Simulation summary

| compound | symmetry | method | result |
|---|---|---|---|
| monoclinic NaAsTe2 | C2, no. 5 | r²SCAN+rVV10 shifted to the HSE06 gap | refractive index at 589 nm at 6° to the c axis 3.40; n (E ∥ b, λ = 589 nm) 3.86; refractive index nearly perpendicular to (100) at a wavelength of 589 nm 5.98 |
| tetragonal CeTcMnSi2 | I-4m2, no. 119 | r²SCAN | absolute value of eQV_zz/h at the manganese nucleus 20.9 MHz; highest ν_NQR(Mn) 6.28 MHz; EFG Vzz (Si) 2.34 ×10²¹ V/m²; silicon electric field gradient (EFG) asymmetry parameter 0.73 |